First-principles data

[r2SCAN+rVV10 shifted to the HSE06 gap] Rb2NaGaBi2 (No. 72): calculated onset above band gap = 0.19 eV, onset of direct absorption at 10 per μm = 1.35 eV, direct absorption at 589 nm = 36 per μm, efficiency of an ideal solar cell 0.5 μm thick by direct absorption = 21.1 %
[r2SCAN shifted to the HSE06 gap] Li2Mg3Si2 (R3m): calculated onset above band gap = 1.00 eV, onset of direct absorption at 10 per μm = 2.23 eV, direct absorption at 589 nm = 8.3 per μm, efficiency of an ideal solar cell 0.5 μm thick by direct absorption = 3.9 %
[r2SCAN shifted to the HSE06 gap] Li2AgRuF8 (No. 65): calculated onset above band gap = 0.00 eV, onset of direct absorption at 10 per μm = 1.35 eV, efficiency of an ideal solar cell 0.5 μm thick by direct absorption = 31.2 %
[r2SCAN shifted to the HSE06 gap] Ce2CdN2Te2 (No. 137): calculated onset above band gap = 0.03 eV, onset of direct absorption at 10 per μm = 1.64 eV, direct absorption at 589 nm = 17 per μm, efficiency of an ideal solar cell 0.5 μm thick by direct absorption = 32.3 %
[r2SCAN+rVV10 shifted to the HSE06 gap] RbGeSbTe3 (No. 11): calculated onset above band gap = 0.31 eV, onset of direct absorption at 10 per μm = 1.55 eV, direct absorption at 589 nm = 33 per μm, efficiency of an ideal solar cell 0.5 μm thick by direct absorption = 23.3 %
[r2SCAN+rVV10 shifted to the HSE06 gap] GaAlTe3 (No. 9): calculated onset above band gap = 0.54 eV, onset of direct absorption at 10 per μm = 2.37 eV, direct absorption at 589 nm = 3.8 per μm, efficiency of an ideal solar cell 0.5 μm thick by direct absorption = 16.3 %
[r2SCAN+rVV10 shifted to the HSE06 gap] WMo3S8 (P-6m2): calculated onset above band gap = 0.68 eV, onset of direct absorption at 10 per μm = 2.22 eV, direct absorption at 589 nm = 2.7 per μm, efficiency of an ideal solar cell 0.5 μm thick by direct absorption = 13.7 %
[r2SCAN+rVV10 shifted to the HSE06 gap] Rb5SiAs3 (No. 62): calculated onset above band gap = 0.31 eV, onset of direct absorption at 10 per μm = 2.01 eV, direct absorption at 589 nm = 12 per μm, efficiency of an ideal solar cell 0.5 μm thick by direct absorption = 23.1 %
[r2SCAN shifted to the HSE06 gap + spin-orbit coupling] YPaN2Te (No. 107): calculated onset above band gap = 0.35 eV, onset of direct absorption at 10 per μm = 2.30 eV, direct absorption at 589 nm = 6.1 per μm, efficiency of an ideal solar cell 0.5 μm thick by direct absorption = 18.5 %
[r2SCAN+rVV10 shifted to the HSE06 gap] AgSnAsTe3 (No. 11): calculated onset above band gap = 0.36 eV, onset of direct absorption at 10 per μm = 1.17 eV, direct absorption at 589 nm = 83 per μm, efficiency of an ideal solar cell 0.5 μm thick by direct absorption = 16.7 %
[r2SCAN shifted to the HSE06 gap] ordered FeAs0.5P1.5 (No. 6): calculated onset above band gap = 0.54 eV, onset of direct absorption at 10 per μm = 2.26 eV, direct absorption at 589 nm = 4.6 per μm, efficiency of an ideal solar cell 0.5 μm thick by direct absorption = 16.4 %
[r2SCAN shifted to the HSE06 gap] Cs2Au2Hg (No. 15): calculated onset above band gap = 0.59 eV, onset of direct absorption at 10 per μm = 1.03 eV, direct absorption at 589 nm = 46 per μm, efficiency of an ideal solar cell 0.5 μm thick by direct absorption = 0.3 %
[r2SCAN+rVV10 shifted to the HSE06 gap] Ba2LaInTe5 (No. 36): calculated onset above band gap = 0.14 eV, onset of direct absorption at 10 per μm = 2.62 eV, direct absorption at 589 nm = 4.4 per μm, efficiency of an ideal solar cell 0.5 μm thick by direct absorption = 28.3 %
[r2SCAN shifted to the HSE06 gap + spin-orbit coupling] BiMgS2Br (C2/m): calculated onset above band gap = 0.06 eV, onset of direct absorption at 10 per μm = 2.73 eV, direct absorption at 589 nm = 0.00 per μm, efficiency of an ideal solar cell 0.5 μm thick by direct absorption = 10.9 %
[r2SCAN shifted to the HSE06 gap] Mg2Si2AsP3 (No. 5): calculated onset above band gap = 0.81 eV, onset of direct absorption at 10 per μm = 3.32 eV, direct absorption at 589 nm = 0.0052 per μm, efficiency of an ideal solar cell 0.5 μm thick by direct absorption = 5.9 %
[r2SCAN shifted to the HSE06 gap] RbNa2PdO2 (No. 58): calculated onset above band gap = 0.06 eV, onset of direct absorption at 10 per μm = 3.73 eV, direct absorption at 589 nm = 0.018 per μm, efficiency of an ideal solar cell 0.5 μm thick by direct absorption = 16.6 %